DFT results

Crystal & Space group & Method & Remark & Result \\
\hline
L12 FeNi3 & Pm-3m & PBE+D3 & - & volume of the unit cell (4 atoms) 43.12 Å³ \\
Pd2AgZn & P-1 & SG4 & - & volume of the unit cell (Z = 1) 58.99 Å³ \\
HfWO4 & Pmn21 & WC & - & volume of the unit cell (12 atoms) 142.0 Å³; volume per atom 11.84 Å³ \\
MgZnF4 & P-421m & DFT-PBE & - & volume of the unit cell 141.2 Å³; number of formula units Z 2 \\
Nb8Mo & I4/mmm & HSE12s & - & volume of the unit cell 315.1 Å³; number of formula units Z 2 \\
CSi7 & Cm & DFT-PBEsol & - & volume of the unit cell (16 atoms) 274.8 Å³ \\
WTiC2 & P31m & rev-vdW-DF2 & - & volume of the unit cell (Z = 3) 134.8 Å³; volume per atom 11.24 Å³ \\
Sc3Cu3Sb4 & I-43d & DFT (r2SCAN) & - & volume of the unit cell 799.6 Å³; number of atoms in the cell 40 \\
KYbSiS4 & P21 & rev-vdW-DF2 & - & volume of the unit cell 335.9 Å³; number of formula units Z 2 \\
Ga3Al3AsP5 & P1 & PET-OMat-S (machine-learned potential) & - & volume of the unit cell 255.6 Å³; number of atoms in the cell 12 \\
rhombohedral BaTiO3 & R3m & DFT-PBE & - & volume of the unit cell (hexagonal axes, Z = 3) 202.1 Å³; volume per atom 13.47 Å³ \\
BaSr2In & I4/mmm & r²SCAN+SOC & - & volume of the unit cell 758.2 Å³; number of formula units Z 4; volume per atom 47.39 Å³ \\
NiAl2 & P-3m1 & rev-vdW-DF2 & - & volume of the unit cell (3 atoms) 41.35 Å³ \\
rosiaite (lead metaantimonate) & - & DFT (r2SCAN) & - & volume of the unit cell 132.4 Å³; number of atoms in the cell 9; volume per atom 14.71 Å³ \\
Sc2S2Se & R-3m & rev-vdW-DF2 & - & volume of the unit cell (hexagonal axes, Z = 3) 333.2 Å³ \\
Ag2Pu2O7 & C2/m & r²SCAN+U & - & volume of the unit cell (44 atoms) 633.2 Å³ \\
VCoIr & P63/mmc & DFT (r2SCAN) & - & volume of the unit cell 75.06 Å³; number of formula units Z 2 \\
CsCl & Pm-3m & PBE+D4 & - & volume of the unit cell 71.48 Å³; number of formula units Z 1 \\
zirconium silicate (ZrSiO4) & F-43m & MACE-MPA-0 (machine-learned potential) & - & volume of the unit cell (24 atoms) 579.2 Å³ \\
VCoGe2 & P4/nmm & hybrid DFT (HSE06) & - & volume of the unit cell (Z = 2) 106.1 Å³; volume per atom 13.26 Å³ \\
ZrSi3C4 & R3m & GFN1-xTB (tight binding) & - & volume of the unit cell (hexagonal axes, Z = 3) 302.7 Å³; volume per atom 12.61 Å³ \\
AgBiP2Se6 & R-3 & B3LYP & it relaxed far from the starting structure & volume of the unit cell (hexagonal axes) 2904 Å³; number of atoms in the cell 60 \\
LaIr2As2 & P4/nmm & PET-OMat-S (machine-learned potential) & - & volume of the unit cell (10 atoms) 190.0 Å³ \\
ScInN2 & R3m & PET-MAD-S 1.6+D3(BJ) (machine-learned potential) & - & volume of the unit cell (hexagonal axes) 179.1 Å³; number of formula units Z 3 \\
ZnCo4O5 & I-4m2 & hybrid DFT (HSE06) & - & volume of the unit cell 237.4 Å³; number of formula units Z 2 \\
Sc4Sb3Se & Cmmm & DFT (r2SCAN) & - & volume of the unit cell 388.7 Å³; number of formula units Z 2 \\
lutetium monoxide (LuO) & P63/mmc & MS-B86bl & - & volume of the unit cell 53.09 Å³; number of formula units Z 2 \\
cubic PbZrO3 & Pm-3m & DFT-PBEsol & - & volume of the unit cell 70.98 Å³; number of atoms in the cell 5 \\
γ-lithium aluminate & - & PET-MAD-S 1.6 (machine-learned potential) & - & volume of the unit cell (16 atoms) 166.2 Å³ \\
Sc2Hf3N4 & P-3m1 & optB88-vdW & - & volume of the unit cell (Z = 1) 115.3 Å³; volume per atom 12.82 Å³ \\
BaAl2SnO6 & P-3m1 & rVV10 & - & volume of the unit cell (Z = 1) 133.1 Å³ \\
L12-ordered Fe3Pt & - & DFT-PBE & - & volume of the unit cell (4 atoms) 52.20 Å³ \\